DFT results

Within r²SCAN, Pd3CuAl (Cmmm) is found to have a calculated E_gap of 0.0 eV.

Within r²SCAN, ordered PdGa₀.₅Al₀.₅ (P2₁) is found to have a minimum palladium–aluminum bond distance d_min of 2.54 Å and a minimum palladium–gallium bond distance d_min of 2.55 Å.

Sr₆Si₂N (Fm-3m) was studied in PET-OMAD-S (machine-learned potential), where its longitudinal acoustic velocity (polycrystalline average) equals 4.239 km/s, its polycrystalline shear wave velocity equals 2.700 km/s and its Debye temperature derived from elastic moduli equals 286.4 K.

Within r²SCAN, Sc₂S₃ (P-1) is found to have an εs of 20.

Ga on Si's site next to Mg on Si's site in alpha-quartz SiO2 (P3221) was studied in HSE (remark: Ga_Si–Mg_Si(-3) may not be converged), where its transition level ε(-3/-2) measured from the VBM equals 4.96 eV and its transition level ε(-3/-2) measured down from the CBM equals 2.83 eV.

Within r²SCAN, Sn₄Mg₄O₁₁ (P1) is found to have an average volume per atom of 11 A^3/atom.

Pt₃LaB (Imma) was studied in r²SCAN, where its reflectance at a wavelength of 450 nm equals 51 %, its reflectance at a wavelength of 550 nm equals 48 %, its reflectance at a wavelength of 633 nm equals 52 % and its reflectance at a wavelength of 650 nm equals 52 %.

Within r²SCAN0, MoLuO₄ (C2/c) is found to have an average volume per atom of 12 A^3/atom.

A missing La atom (VLa) in AlScLa₂O₆ (P2₁/c) was studied in HSE (remark: further charges may be stable), where its transition level ε(-2/+1) measured from the VBM equals 1.00 eV, its transition level ε(-2/+1) measured down from the CBM equals 4.90 eV, its transition level ε(-3/-2) measured from the VBM equals 1.10 eV and its transition level ε(-3/-2) measured down from the CBM equals 4.81 eV.

Within r²SCAN+SOC, p-type carriers in Sr₃YB₃O₉ (R-3) (remark: The holes are so heavy that they may hop rather than move in bands, which the calculation assumes) is found to have a thermopower S with 1e+18 carriers/cm³ at 900 K of 842 μV/K, a thermopower S with 1e+19 carriers/cm³ at 900 K of 644 μV/K, a thermopower S with 1e+20 carriers/cm³ at 900 K of 445 μV/K and a thermopower S with 1e+21 carriers/cm³ at 900 K of 245 μV/K.

Within r²SCAN+D3(BJ), BSe (R-3m) (remark: without LO-TO splitting) is found to have a highest optical phonon frequency at Γ of 1044 1/cm.

Within r²SCAN, W₃Nb₂B₂ (C2/m) is found to have a N(EF) with SOC of 0.31 per eV per atom and an E_coh (SOC) of 7.22 eV/atom.

Within r²SCAN+rVV10, LaCaTe₂ (R-3m) is found to have a bulk elastic modulus of 50 GPa.

GaNaAs (0 0 1) (C2/m) (14.2 Å thick layer) was studied in PET-OMAD-S (machine-learned potential), where its surface formation energy equals 0.2 J/m2.

SrBiC₂O₆ (C2/c) was studied in r²SCAN, where its minimum carbon–oxygen bond distance d_min equals 1.27 Å, its minimum bismuth–oxygen bond distance d_min equals 2.39 Å and its minimum strontium–oxygen bond distance d_min equals 2.52 Å.

Within r²SCAN, TaPt9Ga2 (P4/mmm) is found to have an EFG asymmetry (Ta) of 0.00, an EFG tensor eigenvalue Vzz for Ga of 0.55 ×10²¹ V/m² and an EFG asymmetry (Ga) of 0.00.